DFT results

r2SCAN+D3(BJ) predicts that Bi<sub>4</sub>Sb<sub>2</sub>Se<sub>9</sub> (space group P-1, No. 2) has a volume of the unit cell (15 atoms) of 427.1 Å³.
DFT-r2SCAN predicts that CsBa<sub>2</sub>InPa<sub>2</sub>O<sub>9</sub> (space group P-3m1, No. 164) has a unit cell volume (Z = 1) of 249.6 Å³.
DFT-HSE06 predicts that Ba<sub>2</sub>Al<sub>3</sub>Si (space group P-6m2, No. 187) has a conventional cell volume (6 atoms) of 177.0 Å³.
DFT-PBE predicts that BaMg<sub>2</sub>Sb<sub>2</sub> (space group P-3m1, No. 164) has a unit cell volume of 164.2 Å³ and a number of formula units Z of 1.
DFT-r2SCAN gives MnAg<sub>3</sub>In<sub>2</sub> (space group P-3m1, No. 164) a conventional cell volume of 112.4 Å³, a number of formula units Z of 1 and a volume per atom of 18.73 Å³.
r2SCANh gives LuBiO<sub>4</sub> (space group P4/nbm, No. 125) a volume of the conventional unit cell (12 atoms) of 150.2 Å³.
DFT-r2SCAN predicts that GdIrH<sub>6</sub> (space group F-43m, No. 216) has a cell volume V (Z = 4) of 331.2 Å³.
HISS gives CoAuCu (space group P3m1) a unit cell volume of 43.81 Å³ and a number of formula units Z of 1.